{"formula": "CsCeCl4", "sg": "Cmcm, No. 63", "xc": "r2SCAN+U", "Cl 3p-band center vs. VBM (occupied states) [eV]": -2.76}
{"formula": "Mg6GeO8", "sg": "Fm-3m, No. 225", "case": "(210) surface plane", "xc": "r2SCAN", "γ_surf [J/m2]": 1.73}
{"formula": "BiScO3", "sg": "C2/c", "xc": "r2SCAN shifted to the HSE06 gap", "zero-frequency electronic refractive index": 2.26, "high-frequency dielectric constant ε∞": 5.11, "589 nm refractive index": 2.34, "static electronic birefringence": 0.059, "birefringence at a wavelength of 589 nm": 0.070, "V-number": 23}
{"formula": "HfSb", "sg": "Cmcm, No. 63", "xc": "r2SCAN", "C44 [GPa]": 44.6, "C55 [GPa]": 85.6, "C66 [GPa]": 82.2}
{"formula": "ThRhAl", "sg": "P-62m, No. 189", "xc": "r2SCAN", "remark": "metallic, and in good metals electrons carry most of the heat", "Pugh ratio (K/G)": 2.81, "speed of sound (longitudinal) [km s⁻¹]": 4.33, "transverse acoustic velocity [km s⁻¹]": 2.13, "average sound velocity [km s⁻¹]": 2.39, "ΘD [K]": 260, "minimum lattice thermal conductivity [W/mK]": 0.64}
{"formula": "LaHI2", "sg": "R3m, No. 160", "xc": "r2SCAN+rVV10", "in-plane electron effective mass m*ab [mₑ]": 1.8, "effective electron mass in the c direction [mₑ]": 2.5}
{"formula": "Rb3Zn4As4Br", "sg": "P4/mmm, No. 123", "xc": "r2SCAN", "enthalpy of formation [eV per atom]": -0.69}
{"formula": "SrIn4Sn4", "sg": "P42/nmc, No. 137", "xc": "r2SCAN", "orbital-resolved DOS at EF for Sr 4d (eV⁻¹ per Sr atom)": 0.093, "orbital-resolved DOS at EF for In 5s (eV⁻¹ per In atom)": 0.038, "orbital-resolved DOS at EF for In 5p (eV⁻¹ per In atom)": 0.12, "orbital-resolved DOS at EF for Sn 5s (eV⁻¹ per Sn atom)": 0.040, "orbital-resolved DOS at EF for Sn 5p (eV⁻¹ per Sn atom)": 0.17}
{"formula": "Sc2YAlN4", "sg": "P4mm, No. 99", "xc": "PBEsol", "enthalpy of formation [eV per atom]": -1.64}
{"formula": "Ho2NiGe6", "sg": "Cmce, No. 64", "case": "nonmagnetic calculation", "xc": "r2SCAN", "enthalpy of formation [eV per atom]": -0.59}
{"formula": "Fm-3m Li2S(111) on P-3m1 Ac2O3(0001)", "xc": "r2SCAN+rVV10", "work of separation W_sep [J/m2]": 1.39, "minimum atom–atom distance between film and substrate [Å]": 1.86, "interfacial dipole [eV]": -0.202}
{"formula": "ordered ZnTe0.5Se0.5", "sg": "P-4m2, No. 115", "case": "point defect N_{Te}, at the chemical potential limit most favorable to the defect", "xc": "r2SCAN+rVV10 with HSE06 band edges", "defect formation enthalpy with the Fermi energy at midgap [eV]": 1.47}
{"formula": "Ni(001) on Li-ended LiAlO2(101) (γ-LiAlO2 structure)", "xc": "r2SCAN+rVV10 with HSE06 band edges", "n-type Schottky barrier height [eV]": 2.53}
{"formula": "Sc2MgAg2Au2In", "sg": "P-4m2, No. 115", "xc": "r2SCAN", "rigidity modulus [GPa]": 32.6, "Young modulus [GPa]": 88.3, "ν": 0.35, "mass density [g/cm3]": 9.27, "incompressibility K [GPa]": 99.9, "universal anisotropy": 2.8}
{"formula": "NbSbO4", "sg": "Pna21", "case": "N on O's site, site 4a at 0.15 0.83 0.84, in the growth that favours it most", "xc": "r2SCAN with HSE06 band edges", "remark": "further charges may be stable", "defect formation enthalpy with the Fermi energy at midgap [eV]": 2.15}
{"formula": "CdGeTeO6", "sg": "P-31c, No. 163", "xc": "r2SCAN", "nearest-neighbour Ge–O distance [Å]": 1.90, "nearest-neighbour Te–O distance [Å]": 1.93, "nearest-neighbour Cd–O distance [Å]": 2.33}
{"formula": "Na9LuSi4S12", "sg": "C2, No. 5", "xc": "r2SCAN", "energy above the ground-state hull [meV atom⁻¹]": 0.0, "atomisation energy per atom [eV per atom]": 3.96, "mass density [g/cm3]": 2.65}
{"formula": "MgGa6Sn", "sg": "P4/mmm, No. 123", "xc": "r2SCAN", "orbital-resolved DOS at EF for Ga 4s (eV⁻¹ per Ga atom)": 0.11, "orbital-resolved DOS at EF for Ga 4p (eV⁻¹ per Ga atom)": 0.28, "orbital-resolved DOS at EF for Sn 5s (eV⁻¹ per Sn atom)": 0.093, "orbital-resolved DOS at EF for Sn 5p (eV⁻¹ per Sn atom)": 0.31}
{"formula": "Ac2ZnFeO6", "sg": "C2/m, No. 12", "xc": "r2SCAN+U", "magnetic moment [μB per atom]": 0.40}
{"formula": "Sc4Mg3Bi", "sg": "C2/m, No. 12", "xc": "r2SCAN", "nearest-neighbour Sc–Mg distance [Å]": 3.13, "nearest-neighbour spacing d(Mg–Mg) [Å]": 3.17, "nearest-neighbour Sc–Bi distance [Å]": 3.18}
{"formula": "LiCaGe2", "sg": "Pnma", "xc": "r2SCAN", "rigidity modulus [GPa]": 34.0, "Young modulus [GPa]": 82.0, "ν": 0.21, "mass density [g/cm3]": 3.80, "incompressibility K [GPa]": 45.0, "universal anisotropy": 0.52}
{"formula": "C14H4Br10", "sg": "P-1, No. 2", "xc": "r2SCAN+rVV10 shifted to the HSE06 gap", "index of refraction at 20° to the a-axis for a wavelength of 589 nm": 1.67, "refractive index n at 38° from [010] (λ = 589 nm)": 2.14, "n(589 nm) at 7° from c": 2.21}
{"formula": "HgCd2TeSe2", "sg": "Cmc21, No. 36", "xc": "HSE06 with spin-orbit coupling where it matters, at 300 K", "hole density-of-states effective mass (HSE06) [mₑ]": 0.68}
{"formula": "Sc3RhGaAl2SnGe", "sg": "Ima2, No. 46", "xc": "r2SCAN", "enthalpy of formation [eV per atom]": -0.83}